Calculated properties

r2SCAN+rVV10 gives cesium chromium tribromide [C2/m] a conventional cell volume of 624.0 Å³ and a number of formula units Z of 4.
PBEsol predicts that Au3Ge [Fm-3m] has a volume of the conventional unit cell of 280.7 Å³, a number of atoms in the cell of 16 and a volume per atom of 17.54 Å³.
PBEsol gives Al32Co15Zr12 [P4/mmm] a unit cell volume of 857.3 Å³ and a number of formula units Z of 1.
MACE-MPA-0 (machine-learned potential) predicts that Ti4Y4SiGe3 [I4mm] has a unit-cell volume of 497.8 Å³ and a number of formula units Z of 2.
PBEsol predicts that RuScSrBaO6 [F-43m] (remark: not the ground state) has a conventional cell volume (Z = 4) of 514.6 Å³.
r2SCAN gives Zn2SbBr [P-4m2] a volume of the conventional unit cell of 113.1 Å³ and a number of formula units Z of 1.
rVV10 gives Ti2Fe2RhPdAl2 [P-4m2] a cell volume of 109.7 Å³, a number of atoms in the cell of 8 and a volume per atom of 13.71 Å³.
r2SCAN gives Al2Au4AgMg [R-3m] a cell volume (hexagonal axes, 24 atoms) of 399.6 Å³.
PBE+D3 gives ZnCdTe2 [P-4m2] a unit-cell volume of 126.1 Å³ and a number of formula units Z of 1.
r2SCAN+rVV10 gives Bi4As3Te [Pm] a cell volume of 234.1 Å³ and a number of atoms in the cell of 8.
r2SCAN predicts that Al2InAu2 [P-3m1] has a unit cell volume of 98.45 Å³, a number of atoms in the cell of 5 and a volume per atom of 19.69 Å³.
r2SCAN+D3 gives MgSiO6H6 [R3] a cell volume V (hexagonal axes, Z = 3) of 290.6 Å³.
PET-OMAD-S+D3(BJ) (machine-learned potential) predicts that C40H60N2O6 [P-1] (remark: doubtful: the cell isn't fully relaxed) has a cell volume V of 834.6 Å³ and a number of formula units Z of 1.
r2SCAN predicts that strontium plumbate [I4/mcm] has a volume of the conventional unit cell (Z = 4) of 295.4 Å³.
r2SCAN predicts that InCrHf2 [P4/mmm] has a unit cell volume of 76.12 Å³ and a number of formula units Z of 1.
AM05 predicts that scandium aluminate [C2/m] has a unit cell volume (20 atoms) of 224.7 Å³ and a volume per atom of 11.23 Å³.
r2SCAN predicts that LiAlTe2 [I-42d] has a volume of the conventional unit cell of 482.7 Å³ and a number of atoms in the cell of 16.
PET-OMat-S (machine-learned potential) gives NiIrCoTa [Pmmm] a unit-cell volume (4 atoms) of 53.09 Å³.
r2SCAN gives theta-tantalum nitride a conventional cell volume of 21.63 Å³ and a number of formula units Z of 1.
HSE06 gives SnZnLa2O6 [P21/c] a cell volume V of 262.2 Å³ and a number of formula units Z of 2.
r2SCAN+rVV10 gives RhNaCs2Cl6 [Fm-3m] a unit cell volume of 1059 Å³ and a number of atoms in the cell of 40.
PBEsol gives lead dioxide [Pnma] a volume of the unit cell of 160.8 Å³ and a number of atoms in the cell of 12.
r2SCAN+rVV10 gives ScBa3Sb3 [P21/c] a cell volume of 1137 Å³, a number of formula units Z of 4 and a volume per atom of 40.62 Å³.
AM05 gives A15 InNb3 a conventional cell volume of 145.0 Å³, a number of atoms in the cell of 8 and a volume per atom of 18.12 Å³.
r2SCAN gives AuIrSc2C [P4/mmm] a cell volume V (5 atoms) of 81.35 Å³.
SevenNet-l3i5 (machine-learned potential) predicts that TaSbS5 [I4mm] has a conventional cell volume (14 atoms) of 528.7 Å³ and a volume per atom of 37.77 Å³.
EAM (force field) predicts that Cu2NiCo [P4mm] has a cell volume V of 45.76 Å³, a number of formula units Z of 1 and a volume per atom of 11.44 Å³.
rev-vdW-DF2 predicts that titanium diselenide [P63mc] has a unit cell volume (Z = 2) of 131.3 Å³.
optB86b-vdW gives Sn3PtBa [I4mm] a volume of the unit cell (10 atoms) of 270.4 Å³.
PET-OMAD-S (machine-learned potential) predicts that YInNb2O8 [P2] has a volume of the unit cell (12 atoms) of 146.9 Å³.
r2SCAN gives CuNb6TiZr2 [R-3m] a volume of the conventional unit cell (hexagonal axes) of 549.3 Å³ and a number of atoms in the cell of 30.
PBEsol predicts that ZnK4As2 [R-3m] has a cell volume V (hexagonal axes) of 738.9 Å³ and a number of formula units Z of 3.